At the hybrid DFT (HSE06) level, a complex of Ca substituting for Y and Hf substituting for Y in C-type Y2O3 shows a pairing energy for Fermi energy at mid-gap (energy released on pairing) of 0.37 eV, a pairing energy for Fermi energy at the conduction band edge (energy released on pairing) of -0.05 eV and a pairing energy for neutral pair from neutral constituents (energy released on pairing) of 4.95 eV.

According to hybrid DFT (HSE06), a complex of C substituting for P and O substituting for P in ZB InP has a pairing energy for C_P (q = -1) + O_P (q = +1) -> (C_P–O_P) (q = 0) (energy released on pairing) of 0.49 eV.

At the PBE0 level, Al on Si's site next to N on O's site in ZrSiO4 (space group I41/amd) (remark: Al_Si–N_O(+4) has rearranged away from the named sites; N_O(+5) can rearrange into a lower defect; N_O(+5) may not be converged; the host may rearrange around N_O(+5)) shows a pairing energy for Al_Si (q = -1) + N_O (q = +5) -> (Al_Si–N_O) (q = +4) (energy released on pairing) of 4.44 eV.

According to hybrid DFT (HSE06), Ag on Zn's site next to Si on Zn's site in wurtzite ZnO (space group P63mc) has a pairing energy for Ag_Zn (q = 0) + Si_Zn (q = +2) -> (Ag_Zn–Si_Zn) (q = +2) (energy released on pairing) of 0.40 eV and a pairing energy for Ag_Zn (q = -1) + Si_Zn (q = +2) -> (Ag_Zn–Si_Zn) (q = +1) (energy released on pairing) of 1.15 eV.

At the hybrid DFT (HSE06) level, a complex of La substituting for Hf and Zr substituting for Hf in o-HfO2 (space group No. 29) shows a pairing energy for Fermi energy at mid-gap (energy released on pairing) of 0.01 eV and a pairing energy for neutral pair from neutral constituents (energy released on pairing) of 0.01 eV.

According to hybrid DFT (HSE06), a complex of Ca substituting for Ga and Sn substituting for Ga in monoclinic Ga2O3 has a pairing energy for Ca_Ga (q = 0) + Sn_Ga (q = +1) -> (Ca_Ga–Sn_Ga) (q = +1) (energy released on pairing) of 0.16 eV and a pairing energy for Ca_Ga (q = -1) + Sn_Ga (q = +1) -> (Ca_Ga–Sn_Ga) (q = 0) (energy released on pairing) of 0.46 eV.

At the DFT (r2SCAN) level, a complex of substitutional As and substitutional Sb in c-Si shows a pairing energy for As_Si (q = +1) + Sb_Si (q = +1) -> (As_Si–Sb_Si) (q = +2) (energy released on pairing) of -0.54 eV.

According to DFT (r2SCAN), As on Si's site next to interstitial F in zinc-blende SiGe (space group F-43m) (an ordered alloy) (remark: F_i can rearrange into a lower defect) has a pairing energy for As_Si (q = +1) + F_i (q = -1) -> (As_Si–F_i) (q = 0) (energy released on pairing) of 0.36 eV.

According to hybrid DFT (HSE06), a complex of Al substituting for Zn and Mg substituting for Zn in monoclinic InGaZnO4 (space group No. 10) (modeled as an ordered alloy) has a pairing energy for Fermi energy at the valence band edge (energy released on pairing) of 0.01 eV, a pairing energy for Fermi energy at mid-gap (energy released on pairing) of 0.01 eV, a pairing energy for Fermi energy at the conduction band edge (energy released on pairing) of 0.01 eV and a pairing energy for neutral pair from neutral constituents (energy released on pairing) of 0.01 eV.

According to hybrid DFT (HSE06), O on N's site next to interstitial F in wurtzite GaN (space group P63mc) (remark: O_N–F_i(+2) can rearrange into a lower defect; F_i can rearrange into a lower defect) has a pairing energy for Fermi energy at the valence band edge (energy released on pairing) of -0.25 eV.

According to PBE0, Zr on Si's site next to interstitial K in alpha-quartz SiO2 (space group P3221) (remark: the host may rearrange around Zr_Si–K_i(-1); Zr_Si–K_i(-1) may not be converged; the host may rearrange around K_i(-1)) has a pairing energy for Zr_Si (q = 0) + K_i (q = -1) -> (Zr_Si–K_i) (q = -1) (energy released on pairing) of 0.41 eV.

At the DFT (r2SCAN) level, a complex of a vacancy on the S sublattice and a vacancy on the S sublattice in molybdenite (MoS2) (space group No. 194) shows a pairing energy for V_S (q = 0) + V_S (q = 0) -> (V_S–V_S) (q = 0) (energy released on pairing) of 0.07 eV and a pairing energy for V_S (q = -1) + V_S (q = 0) -> (V_S–V_S) (q = -1) (energy released on pairing) of 0.13 eV.

At the hybrid DFT (HSE06) level, Y on Ca's site next to a vacancy of Ca in CaF2 (space group Fm-3m) shows a pairing energy for Fermi energy at mid-gap (energy released on pairing) of 1.05 eV.

At the hybrid DFT (HSE06) level, a complex of Nb substituting for Ti and a vacancy on the O sublattice in anatase TiO2 shows a pairing energy for Fermi level at the host's own trapped hole's level (energy released on pairing) of -0.45 eV, a pairing energy for Fermi energy at mid-gap (energy released on pairing) of -0.45 eV, a pairing energy for Fermi energy at the conduction band edge (energy released on pairing) of -0.45 eV and a pairing energy for neutral pair from neutral constituents (energy released on pairing) of -0.45 eV.

According to hybrid DFT (HSE06), a complex of substitutional B and substitutional S in diamond (C) has a pairing energy for Fermi energy at the valence band edge (energy released on pairing) of 3.02 eV, a pairing energy for Fermi energy at mid-gap (energy released on pairing) of 2.84 eV, a pairing energy for Fermi energy at the conduction band edge (energy released on pairing) of 0.56 eV and a pairing energy for neutral pair from neutral constituents (energy released on pairing) of 5.46 eV.

At the hybrid DFT (HSE06) level, a complex of As substituting for Ge and Sb substituting for Ge in rutile GeO2 (space group No. 136) shows a pairing energy for Fermi energy at the valence band edge (energy released on pairing) of -0.33 eV, a pairing energy for Fermi energy at mid-gap (energy released on pairing) of -0.33 eV, a pairing energy for Fermi energy at the conduction band edge (energy released on pairing) of 0.47 eV and a pairing energy for neutral pair from neutral constituents (energy released on pairing) of 0.73 eV.